According to DFT (PBEsol), Rb2KFeF6 [Fm-3m] has a total spin moment per formula unit of 5.0 μB.